Calculations on Y2(CO3)3 (yttrium carbonate) (C2) with r2SCAN yield a unit cell volume of 324.2 Å³, a number of atoms in the cell of 28 and a volume per atom of 11.58 Å³.
With MACE-MPA-0 (machine-learned potential), we obtain for WZrS4 (C2) a volume of the conventional unit cell of 1324 Å³ and a number of formula units Z of 8.
Calculations on B20 cobalt monogermanide with r2SCAN yield a unit cell volume (8 atoms) of 95.99 Å³ and a volume per atom of 12.00 Å³.
Calculations on ZrSi3O8 (Cm) with PBEsol yield a unit cell volume of 251.7 Å³ and a number of formula units Z of 2.
Calculations on Ca2SrCl6 (P-62m) with HSE06 yield a unit-cell volume of 216.5 Å³ and a number of atoms in the cell of 9.
Calculations on Ag2CuSbSe4 (I-42m) with r2SCAN yield a cell volume (Z = 2) of 412.2 Å³.
With PBE, we obtain for Ge2SeSO6 (Pm) a conventional cell volume of 165.5 Å³ and a number of atoms in the cell of 10.
With r2SCAN, we obtain for RuInGa (Fdd2) a unit cell volume (Z = 8) of 390.7 Å³ and a volume per atom of 16.28 Å³.